Calculated properties

HSE06 with spin–orbit coupling run on Bi2(SO4)3 (R-3), conduction electrons finished: 600 K Seebeck coefficient when doped to 1e+18 carriers per cubic centimeter = -701 μV/K, 600 K Seebeck coefficient when doped to 1e+19 carriers per cubic centimeter = -503 μV/K, 600 K Seebeck coefficient when doped to 1e+20 carriers per cubic centimeter = -304 μV/K, 600 K Seebeck coefficient when doped to 1e+21 carriers per cubic centimeter = -98 μV/K
r2SCAN with spin–orbit coupling run on SrSbF5 (Pbcm), holes finished: 600 K Seebeck coefficient when doped to 1e+18 carriers per cubic centimeter = 742 μV/K, 600 K Seebeck coefficient when doped to 1e+19 carriers per cubic centimeter = 544 μV/K, 600 K Seebeck coefficient when doped to 1e+20 carriers per cubic centimeter = 347 μV/K, 600 K Seebeck coefficient when doped to 1e+21 carriers per cubic centimeter = 162 μV/K